monoclinic Cl₆CsNb (C2/c) by r²SCAN+rVV10 → elastic tensor component C46 0.9 GPa
orthorhombic GeNiU (Pnma) by r²SCAN → highest magnetic moment on any atom 2.14 Bohr magnetons, μ_0M 0.00 T, absolute value of the spin polarization at E_F 0.00 %, energy change from FM to the most stable non-FM ordering -45 meV per magnetic atom
tetragonal AuHf₂Nb₂ (I4/mmm) by r²SCAN → shear elastic modulus 55.3 GPa, Young's modulus (Y) 148 GPa, Poisson's ratio ν 0.34, crystal density 12.8 g cm⁻³, bulk modulus 152 GPa, universal anisotropy index A^U 0.08
anapaite (Ca₂Fe(PO₄)₂·4H₂O), (011) face, terminated by CaH over 2 O by r²SCAN+U → perpendicular relaxation of the outermost calcium atoms away from the slab's central plane -0.48 angstrom, perpendicular relaxation of the outermost hydrogen atoms away from the slab's central plane -0.04 angstrom
monoclinic Be₂HgSe₄Zn (Cm), +3.6% shear deformation between [100] and [010] by r²SCAN → frequency of the lowest Γ-point optical mode (negative values denote imaginary frequencies) 28.73 cm⁻¹, one-third of the trace of the high-frequency dielectric tensor 6.860, mean long-wavelength refractive index 2.619
Hf2WSi2 (P4/mbm) by r²SCAN → average formation energy E_f for a vacancy set 2.73 eV
trigonal GeIO₆Rb (P312), (112̄0) face, t_film = 5.1 Å by HSE06 → surface energy 0.7 J/m2
C2/m SrBi2O4(100) on Pnma YAlO3(001) by r²SCAN+rVV10 → work of separation per unit area 0.604 J/m2, shortest film–substrate distance 1.87 angstrom, interface dipole Δ -1.70 eV